* monoclinic Al<sub>2</sub>GaN<sub>3</sub> (Cm, #8), at 300 K: r2SCAN median mean free path of heat carriers 620 nm, median speed of heat-carrying phonons 5.0 km/s, κ-weighted median phonon relaxation time 100 ps
* tetragonal perovskite strontium chromite: r2SCAN+U mass density 5.60 g/cc
* trigonal CrMnKF<sub>6</sub> (P-31c, #163): r2SCAN+U ΔE to next VB (same spin) 0.00 eV, E<sub>VBM</sub> − E<sub>VBM</sub>(opposite spin) 2.96 eV
* monoclinic PbSbO<sub>2</sub>F (P2<sub>1</sub>/m, #11): LDA calculated minimum direct energy gap 2.771 eV
* monoclinic titanium orthosilicate (P2<sub>1</sub>, #4): HSE06+BSE exciton binding energy (lowest direct state) 1.419 eV, energy of the first bright exciton 4.025 eV, refractive index n at 589 nm with electron-hole interaction 1.732
* orthorhombic TiSc<sub>2</sub>O<sub>5</sub> (Cmc2<sub>1</sub>, #36), at 600 K: r2SCAN κ<sub>lat</sub> 4.5 W/mK, lattice thermal conductivity κ<sub>l</sub> in the absence of isotopic disorder 4.5 W/mK, lattice contribution to the thermal conductivity with 100 nm grains 3.6 W/mK, thermal diffusivity of the lattice 1.5 mm²/s, C<sub>V</sub> 3.05 MJ/(m³ K), heat-capacity-weighted anharmonic phonon linewidth as a percentage of frequency 5.6
* monoclinic Bi<sub>2</sub>P<sub>4</sub>O<sub>13</sub> (C2/c, #15), O-site vacancy (VO), site 8f at 0.11 0.49 0.39, in the growth that favours it most: r2SCAN with HSE06 band edges defect formation energy at mid-gap 1.08 eV
* orthorhombic HfGeTe<sub>4</sub> (Pmn2<sub>1</sub>, #31): HSE06 calculated minimum vertical gap between the valence and conduction bands 0.93 eV
* orthorhombic SnBa<sub>3</sub>TeS<sub>4</sub> (Cmcm, #63), CB electrons: r2SCAN+SOC highest power factor normalised by the relaxation time at 300 K 4.8 ×10¹⁰ W/(m K² s), highest power factor normalised by the relaxation time at 600 K 13 ×10¹⁰ W/(m K² s), highest power factor normalised by the relaxation time at 900 K 21 ×10¹⁰ W/(m K² s)
* monoclinic Pu<sub>2</sub>Tl<sub>3</sub>Br<sub>8</sub> (C2/m, #12): r2SCAN+U density of states at the Fermi level 0.41 per eV per atom
* monoclinic Ba<sub>6</sub>Te<sub>3</sub>SeS<sub>2</sub> (C2/m, #12), Ba-site La (LaBa), site 4i at 0.24 0 0.73, in the growth that favours it most: r2SCAN+rVV10 with HSE06 band edges formation energy E<sub>f</sub> of the defect with charge +1 for a Fermi level at the top of the valence band -1.70 eV, formation energy E<sub>f</sub> of the defect with charge 0 for a Fermi level at the top of the valence band 0.61 eV
* cubic SnInLaSr (F-43m, #216): PBEsol lowest optical phonon frequency at Γ (imaginary shown as negative) 98.19 cm⁻¹
* tetragonal Ni<sub>2</sub>Ca<sub>2</sub>O<sub>5</sub> (P4/mmm, #123), +2.4% biaxial strain in the (110) plane: HSEsol (remark: doubtful) calculated minimum direct energy gap 0.794 eV
* hexagonal Sn<sub>3</sub>Ni (P6<sub>3</sub>/m, #176): PBEsol volume 21.3 Å³ per atom
* MgMn5O8 (I-4m2): r2SCAN+U c<sub>v</sub> at 298 K 0.619 J g⁻¹ K⁻¹
* tetragonal FeMnCaSi<sub>2</sub> (I-4m2, #119), Si-site Ge (GeSi), 10% Ge: r2SCAN DOS within ~0.4 eV of E<sub>F</sub> 0.477 states/eV per atom, spin polarization around the Fermi energy -13.42 %, total spin moment per cell 19.87 μ_B, largest on-site spin moment 2.795 μ_B
* orthorhombic calcium hexafluorozirconate (Cmme, #67), Ca-site Sr (SrCa), 1 in 4: HISS calculated largest gap near E<sub>F</sub> 9.790 eV, calculated energy gap between occupied and unoccupied states 9.790 eV
* monoclinic PdYBaSe<sub>3</sub> (P2<sub>1</sub>/m, #11): r2SCAN+rVV10 volume 27.2 Å³ per atom
* orthorhombic In<sub>2</sub>Y<sub>5</sub>Si<sub>2</sub> (Cmce, #64): r2SCAN Drude plasma energy ħΩ_p 2.37 eV, RMS Fermi velocity 2.66 ×10⁵ m/s, bulk resistivity × electron mean free path 25.7 ×10⁻¹⁶ Ω m², ħω_p,min 1.58 eV, maximum Drude plasma frequency 2.86 eV, ρ<sub>0λ</sub> along the best axis 19.6 ×10⁻¹⁶ Ω m²
* YRh3Si2 (P6/mmm): r2SCAN bulk elastic modulus 191 GPa
* tetragonal Pd<sub>9</sub>MnSc<sub>2</sub> (P4/mmm, #123): r2SCAN (remark: metallic, and in good metals electrons carry most of the heat) bulk-to-shear modulus ratio 2.74, longitudinal sound velocity 4.88 km/s, transverse elastic wave velocity v<sub>t</sub> 2.42 km/s, average acoustic velocity 2.71 km/s, θ<sub>Debye</sub> 325 K, minimum phonon thermal conductivity 0.87 W/mK
* sodalite-type tetracalcium trialuminate, CB electrons: HSE06+SOC 300 K Seebeck coefficient when doped to 1e+18 carriers per cubic centimeter -398 μV K⁻¹, 300 K Seebeck coefficient when doped to 1e+19 carriers per cubic centimeter -208 μV K⁻¹, 300 K Seebeck coefficient when doped to 1e+20 carriers per cubic centimeter -66 μV K⁻¹
* tetragonal Ga<sub>4</sub>Au<sub>3</sub>Ba (P4/mmm, #123): r2SCAN Drude plasma energy ħΩ_p 5.57 eV, RMS Fermi velocity 8.43 ×10⁵ m/s, bulk resistivity × electron mean free path 14.0 ×10⁻¹⁶ Ω m², ħω_p,min 3.67 eV, maximum Drude plasma frequency 6.31 eV, ρ<sub>0λ</sub> along the best axis 10.9 ×10⁻¹⁶ Ω m²
* tungsten disulphide, F diffusing interstitially, bulk 2H, q=-1: HSE06 (remark: r2SCAN's barrier changed by -0.12 eV from the smaller supercell to the larger, so it may not be converged in the cell's size; this method missed its lab check) E<sub>mig</sub> (within the (0 0 1) plane) 1.27 eV